{"compound": "AgMnH2Cl8", "space_group": "C2/m", "method": "r2SCAN+U+rVV10 shifted to the HSE06 gap", "calculated onset above band gap [eV]": 0.00, "onset of direct absorption at 10 per μm [eV]": 1.60, "efficiency of an ideal solar cell 0.5 μm thick by direct absorption [%]": 30.4}
{"compound": "YMgCuP2", "space_group": "P3m1", "method": "r2SCAN shifted to the HSE06 gap", "calculated onset above band gap [eV]": 1.37, "onset of direct absorption at 10 per μm [eV]": 2.20, "direct absorption at 589 nm [per μm]": 0.40, "efficiency of an ideal solar cell 0.5 μm thick by direct absorption [%]": 5.1}
{"compound": "CsHgIrF6", "space_group": "P312", "method": "r2SCAN shifted to the HSE06 gap", "calculated onset above band gap [eV]": 0.09, "onset of direct absorption at 10 per μm [eV]": 2.54, "direct absorption at 589 nm [per μm]": 0.00, "efficiency of an ideal solar cell 0.5 μm thick by direct absorption [%]": 13.2}
{"compound": "Na2CuAsS4", "space_group": "I-4", "method": "r2SCAN shifted to the HSE06 gap", "calculated onset above band gap [eV]": 0.05, "onset of direct absorption at 10 per μm [eV]": 2.55, "direct absorption at 589 nm [per μm]": 0.00, "efficiency of an ideal solar cell 0.5 μm thick by direct absorption [%]": 13.7}
{"compound": "Na4LiBiO5", "space_group": "C2/m", "method": "r2SCAN shifted to the HSE06 gap", "calculated onset above band gap [eV]": 0.61, "onset of direct absorption at 10 per μm [eV]": 3.44, "direct absorption at 589 nm [per μm]": 0.00, "efficiency of an ideal solar cell 0.5 μm thick by direct absorption [%]": 3.4}
{"compound": "Sr5SiSb2", "space_group": "Pnma", "method": "r2SCAN+rVV10 shifted to the HSE06 gap", "calculated onset above band gap [eV]": 0.19, "onset of direct absorption at 10 per μm [eV]": 1.53, "direct absorption at 589 nm [per μm]": 28, "efficiency of an ideal solar cell 0.5 μm thick by direct absorption [%]": 26.0}
{"compound": "CsGaUBr6", "space_group": "P-31c", "method": "r2SCAN+U shifted to the HSE06 gap", "calculated onset above band gap [eV]": 0.04, "onset of direct absorption at 10 per μm [eV]": 3.99, "direct absorption at 589 nm [per μm]": 0.00, "efficiency of an ideal solar cell 0.5 μm thick by direct absorption [%]": 6.5}
{"compound": "Tl2MnGeTe4", "space_group": "I-42m", "method": "r2SCAN+rVV10 shifted to the HSE06 gap", "calculated onset above band gap [eV]": 0.43, "onset of direct absorption at 10 per μm [eV]": 1.63, "direct absorption at 589 nm [per μm]": 20, "efficiency of an ideal solar cell 0.5 μm thick by direct absorption [%]": 18.0}
{"compound": "CsHgPuSe3", "space_group": "Cmcm", "method": "r2SCAN+rVV10 shifted to the HSE06 gap", "calculated onset above band gap [eV]": 0.13, "onset of direct absorption at 10 per μm [eV]": 2.26, "direct absorption at 589 nm [per μm]": 1.5, "efficiency of an ideal solar cell 0.5 μm thick by direct absorption [%]": 22.6}
{"compound": "RuH2Cl6", "space_group": "C2/c", "method": "r2SCAN+rVV10 shifted to the HSE06 gap", "calculated onset above band gap [eV]": 0.00, "onset of direct absorption at 10 per μm [eV]": 1.49, "direct absorption at 589 nm [per μm]": 1.7, "efficiency of an ideal solar cell 0.5 μm thick by direct absorption [%]": 25.3}
{"compound": "WMo2Se2S4", "space_group": "P3m1", "method": "r2SCAN+rVV10 shifted to the HSE06 gap", "calculated onset above band gap [eV]": 0.90, "direct absorption at 589 nm [per μm]": 10, "efficiency of an ideal solar cell 0.5 μm thick by direct absorption [%]": 11.5}
{"compound": "CdS", "space_group": "R3m", "method": "r2SCAN+rVV10 shifted to the HSE06 gap", "calculated onset above band gap [eV]": 0.03, "onset of direct absorption at 10 per μm [eV]": 3.48, "direct absorption at 589 nm [per μm]": 0.00, "efficiency of an ideal solar cell 0.5 μm thick by direct absorption [%]": 17.7}
{"compound": "Ba2ZrSe4", "space_group": "I4/mmm", "method": "r2SCAN+rVV10 shifted to the HSE06 gap", "calculated onset above band gap [eV]": 0.32, "onset of direct absorption at 10 per μm [eV]": 2.24, "direct absorption at 589 nm [per μm]": 7.4, "efficiency of an ideal solar cell 0.5 μm thick by direct absorption [%]": 19.7}
{"compound": "ZnRuCl6", "space_group": "C2/m", "method": "r2SCAN+rVV10 shifted to the HSE06 gap", "calculated onset above band gap [eV]": 0.14, "onset of direct absorption at 10 per μm [eV]": 2.66, "direct absorption at 589 nm [per μm]": 0.00, "efficiency of an ideal solar cell 0.5 μm thick by direct absorption [%]": 14.6}
{"compound": "C8H20I4N2Pb", "space_group": "P2_1/c", "method": "r2SCAN+rVV10 shifted to the HSE06 gap", "calculated onset above band gap [eV]": 0.00, "onset of direct absorption at 10 per μm [eV]": 3.33, "direct absorption at 589 nm [per μm]": 0.00, "efficiency of an ideal solar cell 0.5 μm thick by direct absorption [%]": 8.5}
{"compound": "KCdBe2F8", "space_group": "C2/m", "method": "r2SCAN shifted to the HSE06 gap", "calculated onset above band gap [eV]": 0.17, "direct absorption at 589 nm [per μm]": 0.00, "efficiency of an ideal solar cell 0.5 μm thick by direct absorption [%]": 5.8}